Simulation summary

We ran r²SCAN on Ag1 Ca1 Cu1 In1 in F-43m, cubic and found that its Re(ε) at 633 nm is -18 and its imaginary dielectric function ε2(633 nm) is 12.
When Sc2ZnIn in P4/mmm is calculated with r²SCAN, the Re(ε) at 633 nm is -0.72 and the imaginary dielectric function ε2(633 nm) is 23.
We ran r²SCAN on Ca1 In1 Mg1 in P-62m, hexagonal and found that its Re(ε) at 633 nm is -11 and its imaginary dielectric function ε2(633 nm) is 20.
When YHfGa3 in Cmcm is calculated with r²SCAN, the Re(ε) at 633 nm is 2.2 and the imaginary dielectric function ε2(633 nm) is 16.
When PdCu4 in P42/m is calculated with r²SCAN, the Re(ε) at 633 nm is -11 and the imaginary dielectric function ε2(633 nm) is 14.
When Ge4 Nb3 Ti3 in Amm2, orthorhombic is calculated with r²SCAN, the Re(ε) at 633 nm is 4.0 and the imaginary dielectric function ε2(633 nm) is 19.
We ran r²SCAN on BaPt2SnSb in P21/m and found that its Re(ε) at 633 nm is -7.5 and its imaginary dielectric function ε2(633 nm) is 14.
When Ni9 Ti2 Zr1 in R3m, rhombohedral is calculated with r²SCAN, the Re(ε) at 633 nm is 13 and the imaginary dielectric function ε2(633 nm) is 41.
When Ge2 Ni1 Y3 Zn3 in P-62m, hexagonal is calculated with r²SCAN, the Re(ε) at 633 nm is 9.2 and the imaginary dielectric function ε2(633 nm) is 18.
When Ga1 Mg1 Sc1 in P6_3/mmc, hexagonal is calculated with r²SCAN, the Re(ε) at 633 nm is -2.4 and the imaginary dielectric function ε2(633 nm) is 17.
When Ca2Rh4InAs3 in P-4m2 is calculated with r²SCAN, the Re(ε) at 633 nm is -4.9 and the imaginary dielectric function ε2(633 nm) is 14.
We ran r²SCAN on Ag1 Ca2 Pd2 in Immm, orthorhombic and found that its Re(ε) at 633 nm is -1.5 and its imaginary dielectric function ε2(633 nm) is 11.
When Al2 Cu1 Mn1 Rh2 Ti2 in P-4m2, tetragonal is calculated with r²SCAN, the Re(ε) at 633 nm is 13 and the imaginary dielectric function ε2(633 nm) is 27.
When Ru1 Ti3 in Immm, orthorhombic is calculated with r²SCAN, the Re(ε) at 633 nm is 3.5 and the imaginary dielectric function ε2(633 nm) is 29.
When Ir1 Nb5 in Cmmm, orthorhombic is calculated with r²SCAN, the Re(ε) at 633 nm is -4.9 and the imaginary dielectric function ε2(633 nm) is 36.
We ran r²SCAN on NbNiRuRh in Pmmm and found that its Re(ε) at 633 nm is 3.8 and its imaginary dielectric function ε2(633 nm) is 52.
We ran r2SCAN+rVV10 on Ca1 Pt1 Sr2 in Cmcm, orthorhombic and found that its Re(ε) at 633 nm is -6.4 and its imaginary dielectric function ε2(633 nm) is 9.4.
We ran r²SCAN on Ni2 Sb1 Sn2 in P2_1/m, monoclinic and found that its Re(ε) at 633 nm is -9.3 and its imaginary dielectric function ε2(633 nm) is 28.
We ran r²SCAN on Cu2 Mg1 Si2 Y1 in P-3m1, trigonal and found that its Re(ε) at 633 nm is 3.1 and its imaginary dielectric function ε2(633 nm) is 16.
We ran r²SCAN on In3 Pt1 Sr1 in I4mm, tetragonal and found that its Re(ε) at 633 nm is -12 and its imaginary dielectric function ε2(633 nm) is 13.
When YMg2ZrAu4 in P4/mmm is calculated with r²SCAN, the Re(ε) at 633 nm is -4.6 and the imaginary dielectric function ε2(633 nm) is 9.2.
When Ca5 Ga2 in Ibam, orthorhombic is calculated with r²SCAN, the Re(ε) at 633 nm is -5.2 and the imaginary dielectric function ε2(633 nm) is 18.
We ran r²SCAN on Al5 La1 Pd3 in Cmcm, orthorhombic and found that its Re(ε) at 633 nm is -6.5 and its imaginary dielectric function ε2(633 nm) is 12.
We ran r²SCAN on EuPdTl2 in Cmcm and found that its Re(ε) at 633 nm is -2.7 and its imaginary dielectric function ε2(633 nm) is 18.
When Au8 Ca1 Zn4 in I4/mmm, tetragonal is calculated with r²SCAN, the Re(ε) at 633 nm is -21 and the imaginary dielectric function ε2(633 nm) is 15.
We ran r²SCAN on Ge3 Zn1 Zr5 in P6_3/mcm, hexagonal and found that its Re(ε) at 633 nm is 6.0 and its imaginary dielectric function ε2(633 nm) is 18.
When Er1 Ga1 Zn1 in P6_3/mmc, hexagonal is calculated with r²SCAN, the Re(ε) at 633 nm is -6.3 and the imaginary dielectric function ε2(633 nm) is 14.
When Bi5 Pt1 in Cm, monoclinic is calculated with r2SCAN+rVV10, the Re(ε) at 633 nm is -12 and the imaginary dielectric function ε2(633 nm) is 34.
We ran r²SCAN on Hg1 Yb1 in Pm-3m, cubic and found that its Re(ε) at 633 nm is -7.3 and its imaginary dielectric function ε2(633 nm) is 12.
We ran r2SCAN+rVV10 on Au1 Cu1 Te2 in I-42d, tetragonal and found that its Re(ε) at 633 nm is -6.3 and its imaginary dielectric function ε2(633 nm) is 2.0.
We ran r²SCAN on Mn2 Si2 Tb1 in I4/mmm, tetragonal and found that its Re(ε) at 633 nm is 2.5 and its imaginary dielectric function ε2(633 nm) is 18.
When Al1 Cr1 W1 in P3m1, trigonal is calculated with r²SCAN, the Re(ε) at 633 nm is 12 and the imaginary dielectric function ε2(633 nm) is 31.